Calculated properties

Task: estimate the r2SCAN+rVV10 shifted to the HSE06 gap result for CaOsBr₆ (C2/m).
Answer: refractive index at long wavelengths 2.04, electronic permittivity 4.16, refractive index at 589 nm 2.24, birefringence at long wavelengths 0.051, birefringence at 589 nm 0.136 and onset of direct absorption at 1 per μm 2.04 eV

Task: estimate the r2SCAN+rVV10 shifted to the HSE06 gap result for C₂₂H₃₂S₄ (P-1).
Answer: refractive index at long wavelengths 1.81, electronic permittivity 3.29, refractive index at 589 nm 1.88, birefringence at long wavelengths 0.269, birefringence at 589 nm 0.336 and onset of direct absorption at 1 per μm 2.70 eV

Q: What does r2SCAN+rVV10 shifted to the HSE06 gap give for C₄H₁₆In₂N₂S₇Sb₂ (C2/c)?
A: The refractive index at long wavelengths is 2.12, the electronic permittivity is 4.51, the refractive index at 589 nm is 2.23, the birefringence at long wavelengths is 0.159, the birefringence at 589 nm is 0.197 and the Abbe number is 15.

Q: What does r2SCAN shifted to the HSE06 gap give for NaV₃O₆(SO₄)₂ (R32)?
A: The refractive index at long wavelengths is 2.04, the electronic permittivity is 4.16, the refractive index at 589 nm is 2.12, the birefringence at long wavelengths is 0.232, the birefringence at 589 nm is 0.269 and the Abbe number is 17.